DFT results

r2SCAN predicts that ZrTi$_2$Pt$_9$ [P4/mmm, #123] has a reflectivity for light of wavelength 450 nm of 62 %, a reflectivity for light of wavelength 550 nm of 62 %, a reflectivity for light of wavelength 633 nm of 60 % and a reflectivity for light of wavelength 650 nm of 60 %.

r2SCAN predicts that LuTa$_7$O$_{19}$ [P$\bar{6}$c2, #188] has a volume of 12 Å³/atom.

r²SCAN + spin-orbit coupling predicts that positive charge carriers (holes) in lizardite (Mg$_3$Si$_2$O$_5$(OH)$_4$) [P31m, #157] has a (S²σ/τ)_max at room temperature of 17 ×10¹⁰ W/(m K² s), a (S²σ/τ)_max at T = 600 K of 30 ×10¹⁰ W/(m K² s) and a (S²σ/τ)_max at T = 900 K of 37 ×10¹⁰ W/(m K² s).

HSE06 gives Pu$_2$N$_2$Te [I4/mmm, #139] a calculated band-gap energy of 0.0 eV.

LDA gives the (211) surface of Ni$_3$CdN [Pm$\bar{3}$m, #221] (spin-restricted) a surface energy σ of 2.0 J m⁻².

r2SCAN predicts that Ti$_3$Ni$_2$Pd$_2$As$_4$ [Pm, #6] has a shear modulus G of 62.6 GPa, an elastic modulus (E) of 164 GPa, a transverse contraction ratio of 0.31, a theoretical density of 7.48 g/cm3, a bulk modulus B of 143 GPa and an A$_U$ of 0.16.

r2SCAN gives Ba$_2$MgAg$_6$Al [R$\bar{3}$m, #166] a colour parameter L* of 86, a CIELAB a* of -1, a b* of 15 and a colour coordinate C* (CIELAB) of 15.

r2SCAN gives GaTi$_2$S$_4$ [Fd$\bar{3}$m, #227] a calculated band-gap energy of 0.0 eV.